## CaSn3S4 [Pm]
r2SCAN+rVV10 and r2SCAN results
remark: signs depend on the cell's orientation
piezoelectric constant d31: 9.1 pC/N
piezoelectric constant d32: -4.6 pC/N
piezoelectric constant d33: -5.7 pC/N
piezoelectric constant d35: 12.7 pC/N

## Zn3InAlSe6 [No. 146]
r2SCAN+rVV10 and r2SCAN results
remark: signs depend on the cell's orientation
piezoelectric constant d11: 1.8 pC/N
piezoelectric constant d14: 1.2 pC/N
piezoelectric constant d15: -4.9 pC/N
piezoelectric constant d22: -0.5 pC/N
piezoelectric constant d31: -1.2 pC/N
piezoelectric constant d33: 1.5 pC/N

## MnSc2SnO6 [No. 146]
r2SCAN+U and HSE06 results
remark: signs depend on the cell's orientation
piezoelectric constant d11: -0.8 pC/N
piezoelectric constant d14: 2.1 pC/N
piezoelectric constant d15: 1.5 pC/N
piezoelectric constant d22: 0.3 pC/N
piezoelectric constant d31: -0.7 pC/N
piezoelectric constant d33: 0.5 pC/N

## SrGeSe2 [No. 26]
r2SCAN+rVV10 and r2SCAN results
remark: signs depend on the cell's orientation
piezoelectric constant d15: -13.8 pC/N
piezoelectric constant d24: -7.5 pC/N
piezoelectric constant d31: -1.5 pC/N
piezoelectric constant d32: -1.6 pC/N
piezoelectric constant d33: -1.6 pC/N

## Zr11VO24 [P1]
r2SCAN+U and HSE06 results
remark: signs depend on the cell's orientation
piezoelectric constant d11: 1.6 pC/N
piezoelectric constant d12: -1.5 pC/N
piezoelectric constant d13: 0.2 pC/N
piezoelectric constant d14: 0.4 pC/N
piezoelectric constant d15: -1.3 pC/N
piezoelectric constant d16: -1.6 pC/N

## NbV2O6 [No. 1]
r2SCAN+U and HSE06 results
remark: signs depend on the cell's orientation
piezoelectric constant d31: -3.3 pC/N
piezoelectric constant d32: 0.9 pC/N
piezoelectric constant d33: -1.5 pC/N
piezoelectric constant d34: -3.1 pC/N
piezoelectric constant d35: -2.6 pC/N
piezoelectric constant d36: 1.5 pC/N

## Zn2P2S7 [No. 5]
r²SCAN results
remark: signs depend on the cell's orientation
piezoelectric constant d34: -6.1 pC/N
piezoelectric constant d36: -1.2 pC/N

## GeP2Se6 [No. 146]
r2SCAN+rVV10 and r2SCAN results
remark: signs depend on the cell's orientation
piezoelectric constant d11: 0.1 pC/N
piezoelectric constant d14: -10.3 pC/N
piezoelectric constant d15: 9.8 pC/N
piezoelectric constant d22: -2.8 pC/N
piezoelectric constant d31: -0.2 pC/N
piezoelectric constant d33: 1.4 pC/N

## VAs2O7 [P21]
r2SCAN+U and HSE06 results
remark: signs depend on the cell's orientation
piezoelectric constant d14: 3.5 pC/N
piezoelectric constant d16: 6.5 pC/N
piezoelectric constant d21: -2.1 pC/N
piezoelectric constant d22: 4.0 pC/N
piezoelectric constant d23: -5.6 pC/N
piezoelectric constant d25: -3.7 pC/N

## Y2(CO3)3 [I213]
r²SCAN results
remark: signs depend on the cell's orientation
piezoelectric constant d14: -5.4 pC/N

## Hg2ZnS3 [No. 36]
r²SCAN results
remark: signs depend on the cell's orientation
piezoelectric constant d15: -17.8 pC/N
piezoelectric constant d24: -16.8 pC/N
piezoelectric constant d31: -4.7 pC/N
piezoelectric constant d32: -5.5 pC/N
piezoelectric constant d33: 9.1 pC/N

## Cd3BeTe4 [No. 121]
r2SCAN+rVV10 and r2SCAN results
remark: signs depend on the cell's orientation
piezoelectric constant d14: -3.6 pC/N
piezoelectric constant d36: -1.6 pC/N

## Sr3LaP3 [No. 198]
r2SCAN+rVV10 and r2SCAN results
remark: signs depend on the cell's orientation
piezoelectric constant d14: 11.8 pC/N

## LaMgAuP2 [No. 156]
r²SCAN results
remark: signs depend on the cell's orientation
piezoelectric constant d15: -15.6 pC/N
piezoelectric constant d22: 1.1 pC/N
piezoelectric constant d31: -1.5 pC/N
piezoelectric constant d33: 9.6 pC/N

## MoOF3 [No. 8]
r2SCAN+U+rVV10 and HSE06 results
remark: signs depend on the cell's orientation
piezoelectric constant d11: 8.4 pC/N
piezoelectric constant d12: -8.1 pC/N
piezoelectric constant d13: 9.9 pC/N
piezoelectric constant d15: -17.8 pC/N
piezoelectric constant d24: 0.2 pC/N
piezoelectric constant d26: -3.6 pC/N

## AuAsO4 [No. 82]
r²SCAN results
remark: signs depend on the cell's orientation
piezoelectric constant d14: 1.5 pC/N
piezoelectric constant d15: 7.4 pC/N
piezoelectric constant d31: 0.9 pC/N
piezoelectric constant d36: 9.1 pC/N

## CaBiO3 [R3]
r²SCAN results
remark: signs depend on the cell's orientation
piezoelectric constant d11: -2.0 pC/N
piezoelectric constant d14: -4.7 pC/N
piezoelectric constant d15: 13.9 pC/N
piezoelectric constant d22: 1.3 pC/N
piezoelectric constant d31: -5.1 pC/N
piezoelectric constant d33: 19.8 pC/N

## SrV3(BO3)4 [No. 1]
PBEsol+U results
remark: signs depend on the cell's orientation
piezoelectric constant d31: 0.2 pC/N
piezoelectric constant d32: -0.1 pC/N
piezoelectric constant d33: -2.0 pC/N
piezoelectric constant d34: 6.6 pC/N
piezoelectric constant d35: -9.3 pC/N
piezoelectric constant d36: -3.2 pC/N

## CuAuAl2O4 [P-6m2]
r²SCAN results
remark: signs depend on the cell's orientation
piezoelectric constant d22: -0.2 pC/N

## CaMg2SbAs [No. 156]
r2SCAN+rVV10 and r2SCAN results
remark: signs depend on the cell's orientation
piezoelectric constant d15: -1.6 pC/N
piezoelectric constant d22: 0.8 pC/N
piezoelectric constant d31: -0.2 pC/N
piezoelectric constant d33: -0.1 pC/N

## MgMnTeO6 [No. 149]
r2SCAN+U and HSE06 results
remark: signs depend on the cell's orientation
piezoelectric constant d14: 2.9 pC/N
piezoelectric constant d22: -1.0 pC/N

## Ag2MgSnTe4 [No. 121]
r2SCAN+rVV10 and r2SCAN results
remark: signs depend on the cell's orientation
piezoelectric constant d14: -5.4 pC/N
piezoelectric constant d36: -5.8 pC/N

## CsSiB3O7 [Pna21]
r²SCAN results
remark: signs depend on the cell's orientation
piezoelectric constant d15: -5.3 pC/N
piezoelectric constant d24: -0.8 pC/N
piezoelectric constant d31: -0.6 pC/N
piezoelectric constant d32: -0.3 pC/N
piezoelectric constant d33: 1.1 pC/N

## KH2PO3S [Cm]
r²SCAN results
remark: signs depend on the cell's orientation
piezoelectric constant d11: 1.7 pC/N
piezoelectric constant d12: -7.3 pC/N
piezoelectric constant d13: -2.6 pC/N
piezoelectric constant d15: 1.0 pC/N
piezoelectric constant d24: 15.9 pC/N
piezoelectric constant d26: -13.7 pC/N